DFT results

r2SCAN+U+rVV10 predicts that C2H10F4MoN2O2 [P-1] has an energy above hull of 95 meV/atom and a density of 2.41 g/cm³.
r2SCAN+rVV10 predicts that K2NaScBr6 [P21/c] has a quadrupole coupling size (Na) of 0.388 MHz, a highest NQR line (Na) of 0.214 MHz, a field gradient Vzz (Sc) of 0.37 ×10²¹ V/m², a field gradient's asymmetry (Sc) of 0.67, a quadrupole coupling size (Sc) of 1.96 MHz and a highest NQR line (Sc) of 0.400 MHz.